{"formula": "ZnSnF6", "sg": "R-3", "xc": "r2SCAN", "total spin moment [μB per formula unit]": 0.00}
{"formula": "Cd2GaAsS2", "sg": "P3m1", "xc": "r2SCAN+rVV10", "magnetic moment [μB per formula unit]": 0.00}
{"formula": "Fr2Mn2BrCl5", "sg": "Amm2", "xc": "DD-RSH-CAM", "remark": "not the ground state", "net magnetic moment [μB per formula unit]": 10.0}
{"formula": "BaSrHf2N4", "sg": "Cmc21", "xc": "r2SCAN", "magnetic moment [μB/formula unit]": 0.00}